Calculated properties

Zn$_{8}$In$_{7}$AlP$_{8}$S$_{8}$ in R3m
functional: B3LYP
total spin moment: 0.00 μB per formula unit

CrFe$_{4}$Co intermetallic in F-43m
functional: PBEsol
remark: doubtful; another spin order may be lower
total magnetic moment per formula unit: 5.98 μB

strontium iron tantalum oxide Sr$_{2}$FeTaO$_{6}$ in Fm-3m
functional: PBEsol
remark: not the ground state
total magnetic moment: 4.81 μB/formula unit

Mn5S6 in P-31c
functional: HSE06
remark: not the ground state
total spin moment: 23.00 μB/formula unit

Ni$_{3}$Ga$_{7}$ intermetallic in Im-3m
functional: r2SCAN
total magnetic moment: 0.00 μB/formula unit

Mg$_{7}$WO$_{8}$(O$_{2}$)$_{4}$ in P1
functional: r2SCAN
total magnetic moment: 0.00 μB per formula unit

Gd$_{2}$Ni$_{2}$Si$_{5}$Ge in Amm2
functional: r2SCAN
remark: another spin order may be lower
magnetic moment: 14.06 μB/formula unit

zirconium titanium chromium nitride Zr$_{3}$Ti$_{3}$CrN$_{7}$ in Cm
functional: PBE
remark: another spin order may be lower
magnetic moment: 2.36 μB per formula unit

CeCuZn$_{7}$Co$_{15}$S$_{32}$ in R3m
functional: r2SCAN
net moment per formula unit: 0.00 μB

calcium actinium tin hydride CaAcSnH in P4/nmm
functional: r2SCAN+rVV10
magnetic moment per formula unit: 0.00 μB

cubic NaWO$_{3}$
functional: r2SCAN+rVV10
magnetic moment: 0.00 μB/formula unit

LiVSe2 in P63/mmc
functional: r2SCAN+rVV10
remark: the magnetic order is undecided
net moment: 0.00 μB per formula unit

CsTlAgTiF$_{6}$ in F-43m
functional: PBE
remark: another spin order may be lower
magnetic moment: 0.95 μB/formula unit

BiSI in C2/m
functional: r2SCAN+D4
total spin moment: 0.00 μB per formula unit

inverse spinel nickel cobalt oxide in Imma
functional: r2SCAN
magnetic moment per formula unit: 2.00 μB

scandium manganese antimonide Sc$_{6}$MnSb$_{2}$ in P-62m
functional: r2SCAN
magnetic moment: 1.22 μB per formula unit

potassium sodium platinum telluride KNaPtTe$_{2}$ in C2/m
functional: r2SCAN+rVV10
total magnetic moment per formula unit: 0.00 μB

α-potassium ytterbium double tungstate
functional: RPBE
net magnetic moment per formula unit: 1.00 μB

GdCd$_{2}$Sn intermetallic in I4/mmm
functional: r2SCAN
magnetic moment: 0.00 μB per formula unit

NaMnPO$_{5}$ in P-1
functional: TASK
magnetic moment: 0.00 μB/formula unit

Zr$_{4}$P$_{3}$Te$_{2}$ in R-3m
functional: r2SCAN+rVV10
magnetic moment per formula unit: 0.00 μB

strontium tantalum copper arsenide SrTaCu$_{2}$As$_{3}$ in R3m
functional: r2SCAN
total magnetic moment: 0.00 μB/formula unit

CaRu4As12 in Im-3
functional: r2SCAN
net moment: 0.00 μB per formula unit

iron titanium oxide Fe$_{2}$Ti$_{2}$O$_{7}$ in Cm
functional: r2SCAN+U
total spin moment: 0.00 μB per formula unit

germanium(II) sulfide in C2/m
functional: r2SCAN+D4
net magnetic moment: 0.00 μB/formula unit

LaAlN2 in I-42d
functional: r2SCAN+rVV10
total magnetic moment: 0.00 μB per formula unit

SrPd$_{4}$Ga$_{6}$ intermetallic in P-6m2
functional: r2SCAN
total magnetic moment: 0.00 μB per formula unit

alpha-sodium vanadium trioxide in C2/c
functional: r2SCAN+rVV10
total spin moment per formula unit: 0.00 μB

BaLaCuFeO$_{5}$ in P4mm
functional: r2SCAN+U
magnetic moment: 0.00 μB per formula unit

CaAs$_{2}$O$_{4}$ in P4$_{2}$/mbc
functional: r2SCAN
net moment per formula unit: 0.00 μB

strontium lead titanium oxide Sr$_{2}$PbTiO$_{6}$ in P2$_{1}$/c
functional: r2SCAN
magnetic moment: 0.00 μB per formula unit

CoNi4Cu2 in C2/m
functional: PBEsol+SOC
remark: another spin order may be lower
net magnetic moment: 3.61 μB per formula unit